Calculated properties

Crystal	Symmetry	System	Theory	Result	observed
tetragonal LiGaPo2	I-42d	-	HSE06	theoretical energy band gap 1.40 eV	-
Lu2CdTiO6	Pm	-	r²SCAN	atomic volume 13.2 Å³/atom	-
chalcopyrite copper aluminum disulfide	-	-	r²SCAN	lightest principal electron mass 0.335 m0; electron effective mass in the heaviest direction 0.616 m0; electron density-of-states effective mass 0.539 m0; energy of the next band above the CBM at the same k-point, relative to the CBM 0.02 eV; mh* along the lightest direction 1.136 m0; hole effective mass in the heaviest direction 1.846 m0	electron mass = 0.12 m_e (single crystal, exciton reflectivity analysis), hole mass = 1.1 m_e (single crystal, heavy holes, topmost valence band V1, from exciton translation mass 1.0-1.3, exciton reflectivity analysis)
C15 TaBe2	-	-	LDA	density of states within about 0.2 eV of the Fermi energy 0.672 states/eV per atom	-
cubic Pd10Pt12Cu5 intermetallic	F-43m	wavelength: 633, thickness: 10	PBEsol	CIE 1976 colour parameter b* 5; CIELAB chroma C*ab 5; α_sol (flat surface) 24 %; luminous transmittance in daylight (10 nm film) 21 %; width of the energy window where the principal components of Re ε differ in sign 0.00 eV; difference in reflectivity between polarization directions at a wavelength of 633 nm 0 points	-
Rb5AuSn4	P-1	-	HSE06	theoretical energy band gap 1.27 eV	-
cubic ScTi3Ru4 intermetallic	Im-3m	-	PBEsol	theoretical energy band gap 0.00 eV	-
Tl2OsO2Cl4	I4/mmm	-	r2SCAN+rVV10	bulk modulus B0 21 GPa	-
MgAl2O4 spinel	Fd-3m	-	r²SCAN	calculated density 3.59 g/cc; E_compound − E_competing phases -42 meV atom⁻¹	density = 3.58 g/cm³ (spinel, transparent ceramic)
triclinic manganese fluoride Mn4F11	P-1	-	r2SCAN+U	largest site-resolved magnetic moment 3.68 μB; net magnetization 0.00 T; energy change from FM to the most stable non-FM ordering -1.5 meV per magnetic atom	-
Zn(OH)2	P212121	-	r2SCAN+rVV10	orientation-averaged dn/dp 7.12 10⁻³ per GPa; largest stress-optical coefficient 13.5 per TPa; largest longitudinal-mode acousto-optic figure of merit 3.38 10⁻¹⁵ s³/kg; Brillouin figure (n⁷p²/ρv)_max 103.6 10⁻⁹ m² s/kg	-
rhombohedral Na2Pd4As2Cl	R-3m	-	r²SCAN	calculated density 6.13 g/cc; cohesive energy 3.58 eV/atom; electronic density of states at the Fermi level N(EF) 0.352 per eV per atom	-